First-principles data

[r2SCAN meta-GGA] hexagonal Sn₃CuRu₂Mg₃ (space group No. 189): mean atoms-in-molecules (AIM) basin volume for Mg = 5.8 Å³, mean atoms-in-molecules (AIM) basin volume for Ru = 23.0 Å³, mean atoms-in-molecules (AIM) basin volume for Cu = 22.9 Å³, mean atoms-in-molecules (AIM) basin volume for Sn = 23.5 Å³
[r2SCAN meta-GGA] tetragonal gallium antimonate (space group No. 109): mean atoms-in-molecules (AIM) basin volume for Ga = 7.0 Å³, mean atoms-in-molecules (AIM) basin volume for Sb = 8.9 Å³, mean atoms-in-molecules (AIM) basin volume for O = 12.2 Å³
[r2SCAN meta-GGA] tetragonal HfLa₂N₂Se₂ (space group No. 139): mean atoms-in-molecules (AIM) basin volume for La = 20.0 Å³, mean atoms-in-molecules (AIM) basin volume for Hf = 10.8 Å³, mean atoms-in-molecules (AIM) basin volume for N = 14.1 Å³, mean atoms-in-molecules (AIM) basin volume for Se = 30.9 Å³
[r2SCAN+rVV10] triclinic C₁₄H₁₂F₁₂I₂N₂ (space group No. 2): mean atoms-in-molecules (AIM) basin volume for C = 6.9 Å³, mean atoms-in-molecules (AIM) basin volume for H = 6.7 Å³, mean atoms-in-molecules (AIM) basin volume for N = 22.2 Å³, mean atoms-in-molecules (AIM) basin volume for I = 42.9 Å³, mean atoms-in-molecules (AIM) basin volume for F = 14.2 Å³
[r2SCAN meta-GGA] tetragonal IrMg₂BaGe (space group No. 123): mean atoms-in-molecules (AIM) basin volume for Ba = 31.2 Å³, mean atoms-in-molecules (AIM) basin volume for Mg = 9.6 Å³, mean atoms-in-molecules (AIM) basin volume for Ir = 45.6 Å³, mean atoms-in-molecules (AIM) basin volume for Ge = 27.3 Å³
[r2SCAN+rVV10] tetragonal Cs₂GeCl₄ (space group No. 139): mean atoms-in-molecules (AIM) basin volume for Cs = 38.4 Å³, mean atoms-in-molecules (AIM) basin volume for Ge = 15.6 Å³, mean atoms-in-molecules (AIM) basin volume for Cl = 32.8 Å³
[r2SCAN+rVV10] trigonal LiCsSbCl₆ (space group No. 149): mean atoms-in-molecules (AIM) basin volume for Cs = 38.7 Å³, mean atoms-in-molecules (AIM) basin volume for Li = 3.6 Å³, mean atoms-in-molecules (AIM) basin volume for Sb = 15.3 Å³, mean atoms-in-molecules (AIM) basin volume for Cl = 33.1 Å³
[r2SCAN+rVV10] NiPS3 (space group C2/m): mean atoms-in-molecules (AIM) basin volume for Ni = 10.5 Å³, mean atoms-in-molecules (AIM) basin volume for P = 10.9 Å³, mean atoms-in-molecules (AIM) basin volume for S = 23.7 Å³
[r2SCAN meta-GGA] rhombohedral Pu₃CrLi₃S₈ (space group No. 166): mean atoms-in-molecules (AIM) basin volume for Li = 3.9 Å³, mean atoms-in-molecules (AIM) basin volume for Cr = 10.1 Å³, mean atoms-in-molecules (AIM) basin volume for Pu = 19.7 Å³, mean atoms-in-molecules (AIM) basin volume for S = 29.8 Å³
[r2SCAN+rVV10] monoclinic PS₂ (space group No. 5): mean atoms-in-molecules (AIM) basin volume for P = 18.4 Å³, mean atoms-in-molecules (AIM) basin volume for S = 25.3 Å³
[r2SCAN meta-GGA] tetragonal VTaLaGe₂ (space group No. 119): mean atoms-in-molecules (AIM) basin volume for La = 21.5 Å³, mean atoms-in-molecules (AIM) basin volume for Ta = 19.0 Å³, mean atoms-in-molecules (AIM) basin volume for V = 13.5 Å³, mean atoms-in-molecules (AIM) basin volume for Ge = 23.0 Å³
[r2SCAN meta-GGA] tetragonal MgSc (space group No. 129): mean atoms-in-molecules (AIM) basin volume for Sc = 19.6 Å³, mean atoms-in-molecules (AIM) basin volume for Mg = 25.6 Å³